## orthorhombic Pd1 Se1 Sn1 (Pca21)
r2SCAN meta-GGA results
interband onset: 0.37 eV
sunlight absorbed by an opaque piece: 47 %
daylight through a 10 nm film: 16 %
width of hyperbolic range: 0.00 eV
mean interband ε2 from 800 to 2500 nm: 17

## C11b FeAl2
r2SCAN meta-GGA results
interband onset: 0.74 eV
sunlight absorbed by an opaque piece: 49 %
daylight through a 10 nm film: 16 %
width of hyperbolic range: 0.00 eV
mean interband ε2 from 800 to 2500 nm: 7.3